| formula | symmetry | system | method | remark | result |
|---|---|---|---|---|---|
| tetragonal CdF<sub>6</sub>Fe<sub>2</sub> | No. 136 | - | r2SCAN+U | - | calculated smallest valence-to-conduction band separation at the same k-point 1.88 eV |
| orthorhombic F<sub>4</sub>GeMg | No. 38 | - | DFT-PBEsol | without LO-TO splitting | highest Γ-point phonon frequency 418 cm⁻¹ |
| monoclinic BaCoN<sub>3</sub> | No. 12 | (001) slab, terminated by N over N and Ba, from the bulk band edges | hybrid DFT (HSE06) | - | surface ionization potential (IP) 4.5 eV |
| orthorhombic Ba<sub>3</sub>Cu<sub>6</sub>Ga<sub>2</sub>O<sub>5</sub>Sc<sub>2</sub> | No. 25 | - | DFT (r2SCAN) | - | calculated density 6.19 g/cm3; signed distance to the hull of all other phases (positive above) 45 meV/atom; E<sub>coh</sub> per atom 4.95 eV/atom; total density of states (TDOS) at E<sub>F</sub> 0.28 per eV per atom |
| w-boron nitride | - | N<sub>B</sub> center | r2SCAN with HSE06 band edges | - | ZPL position for electron capture by a center of charge +1 3.78 eV; lattice relaxation energy for electron capture by the +1 charge state 0.86 eV; ⟨ħω⟩ (e⁻ capture, initial q = +1) 122 meV; lower-bound Huang-Rhys factor for capture of an electron by the defect with charge +1 7.1; classical electron capture barrier for charge state +1 2.46 eV; vertical emission energy for radiative electron capture by the +1 state 2.92 eV |
| Zr3PdPt2ZnIn2 | Amm2 | - | DFT (r2SCAN) | - | C44 67.0 GPa; C55 78.7 GPa; C66 75.9 GPa |
| orthorhombic sodium cuprate(III) | No. 58 | temperature: 300 | Boltzmann equation in PET-MAD, on a structure that the potential relaxed and DFT didn't | - | average κ<sub>L</sub> at 300 K (MLIP, BTE) 13.15 W m⁻¹ K⁻¹; κ<sub>L</sub> along the highest-κ<sub>L</sub> direction (BTE, MLIP, 300 K) 30.05 W m⁻¹ K⁻¹; LTC in the most thermally resistive direction at 300 K from the phonon Boltzmann equation with MLIP force constants 4.23 W m⁻¹ K⁻¹; max-to-min anisotropy ratio of the phonon thermal conductivity at 300 K from BTE calculations with a machine-learned force field 7.10; κ<sub>L</sub>,avg (300 K, isotopically pure, BTE, MLIP) 13.29 W m⁻¹ K⁻¹; mode-averaged relative phonon linewidth ⟨Γ/ω⟩ (MLFF + BTE, 300 K) 2.48 % |
| orthorhombic As<sub>3</sub>Ga<sub>5</sub>S<sub>3</sub> | No. 25 | S<sub>Ga</sub> center, 2h position, fractional coordinates 0.5, 0.17, 0.5, optimal growth conditions for forming this defect | r2SCAN with HSE06 band edges | - | defect formation energy at the valence band maximum (q = +1) 2.58 eV; defect formation energy at the valence band maximum (q = 0) 2.99 eV; defect formation energy at the valence band maximum (q = -1) 3.59 eV; defect formation energy at the valence band maximum (q = -2) 5.05 eV; defect formation energy at the valence band maximum (q = -3) 6.65 eV |
| m-hafnia | - | W<sub>Hf</sub>–Si<sub>Hf</sub> center | DFT (r2SCAN) | - | association energy (energy cost of separating the pair) for (Si<sub>Hf</sub>-W<sub>Hf</sub>)<sup>+3</sup> from Si<sub>Hf</sub><sup>+1</sup> + W<sub>Hf</sub><sup>+2</sup> 0.30 eV; association energy (energy cost of separating the pair) for (Si<sub>Hf</sub>-W<sub>Hf</sub>)<sup>+2</sup> from Si<sub>Hf</sub><sup>0</sup> + W<sub>Hf</sub><sup>+2</sup> 0.78 eV; association energy (energy cost of separating the pair) for (Si<sub>Hf</sub>-W<sub>Hf</sub>)<sup>+1</sup> from Si<sub>Hf</sub><sup>0</sup> + W<sub>Hf</sub><sup>+1</sup> 0.43 eV; association energy (energy cost of separating the pair) for (Si<sub>Hf</sub>-W<sub>Hf</sub>)<sup>0</sup> from Si<sub>Hf</sub><sup>0</sup> + W<sub>Hf</sub><sup>0</sup> 0.06 eV; association energy (energy cost of separating the pair) for (Si<sub>Hf</sub>-W<sub>Hf</sub>)<sup>-1</sup> from Si<sub>Hf</sub><sup>-1</sup> + W<sub>Hf</sub><sup>0</sup> 0.04 eV; association energy (energy cost of separating the pair) for (Si<sub>Hf</sub>-W<sub>Hf</sub>)<sup>-2</sup> from Si<sub>Hf</sub><sup>-1</sup> + W<sub>Hf</sub><sup>-1</sup> 0.05 eV |
| rhombohedral barium orthoarsenate | No. 166 | N<sub>O</sub> center, Wyckoff position 18h (0.16, 0.84, 0.57) | r2SCAN with HSE06 band edges | - | ZPL position for electron capture by a center of charge 0 3.46 eV; ⟨ħω⟩ (e⁻ capture, initial q = 0) 54 meV; vertical emission energy for radiative electron capture by the 0 state 2.36 eV |
| amorphous Si<sub>0.51</sub>Ca<sub>0.39</sub>B<sub>0.1</sub>O<sub>1.174</sub>N<sub>0.258</sub> | - | - | r2SCAN+rVV10 | a learned potential made the glass | phonon heat capacity C<sub>v</sub>(100 K) in the harmonic approximation 0.283 J g⁻¹ K⁻¹; phonon heat capacity C<sub>v</sub>(150 K) in the harmonic approximation 0.437 J g⁻¹ K⁻¹; phonon heat capacity C<sub>v</sub>(200 K) in the harmonic approximation 0.559 J g⁻¹ K⁻¹; phonon heat capacity C<sub>v</sub>(250 K) in the harmonic approximation 0.657 J g⁻¹ K⁻¹; phonon heat capacity C<sub>v</sub>(300 K) in the harmonic approximation 0.736 J g⁻¹ K⁻¹; phonon heat capacity C<sub>v</sub>(400 K) in the harmonic approximation 0.852 J g⁻¹ K⁻¹ |
| Y2Pt3Sn5 | Ibam | - | DFT (r2SCAN) | - | ω<sub>p</sub> 2.87 eV; r.m.s. Fermi speed 4.72 ×10⁵ m/s; resistivity–mean free path product (ρλ) 30.1 ×10⁻¹⁶ Ω m²; plasma frequency along the direction where it is lowest 2.38 eV; maximum Drude plasma frequency 3.33 eV; product of bulk resistivity and mean free path (ρ<sub>0λ</sub>) along the optimal axis 23.4 ×10⁻¹⁶ Ω m² |